First-principles data

crystalline Hf3AlN4 on amorphous ZrO2 with 2 O/nm² between them by DFT (r2SCAN) (remark: a learned potential made the glass) → vacuum WF of the gate electrode with the dielectric removed 4.780 eV, work per unit area to separate the interface without relaxation 4.855 J/m2
Ni3W on amorphous Al2O3 by DFT (r2SCAN) (remark: a learned potential made the glass) → vacuum WF of the gate electrode with the dielectric removed 4.44 eV, work per unit area to separate the interface without relaxation 1.54 J/m2
crystalline Ta3Mo/amorphous HfO2 gate stack, with 4.5 O/nm² at the interface by DFT (r2SCAN) (remark: a learned potential made the glass) → vacuum WF of the gate electrode with the dielectric removed 5.102 eV, work per unit area to separate the interface without relaxation 3.404 J/m2
Cu3Sb/amorphous Al2O3 gate stack by DFT (r2SCAN) (remark: a learned potential made the glass) → vacuum WF of the gate electrode with the dielectric removed 4.444 eV, work per unit area to separate the interface without relaxation 0.360 J/m2